DFT results

| compound | space group | theory | remark | total spin moment [μB per formula unit] |
|---|---|---|---|---|
| hexagonal Mn2IrCoGe2 | P-6m2, No. 187 | PBEsol | another spin order may be lower | 5.88 |
| Li7TaMo4Tc3O24 | R3 | r2SCAN+U | - | 0.00 |
| tetragonal Fe2Ru9Cu | P4/mmm, No. 123 | LDA | - | 0.00 |
| hexagonal Na4Be4AsP3 | P-6m2, No. 187 | r2SCAN | - | 0.00 |
| tetragonal IrPd2Be3 | P4/mmm, No. 123 | r2SCAN | - | 0.00 |
| marcasite iron ditelluride | - | r2SCAN-L | - | 0.00 |
| monoclinic CsNa7Fe2O6 | C2/m, No. 12 | PBE+U | another spin order may be lower | 8.0 |
| orthorhombic Sc4GaTe | Pnma, No. 62 | r2SCAN | - | 0.01 |
| EuMo6S8 | P-1 | r2SCAN | - | 6.04 |
| monoclinic Ni5Ge | C2/m, No. 12 | r2SCAN | - | 1.83 |
| tetragonal WPt2Ni | P4/mmm, No. 123 | optB86b-vdW | another spin order may be lower | 0.94 |
| orthorhombic MgZnTe2 | Pna21, No. 33 | r2SCAN+rVV10 | - | 0.00 |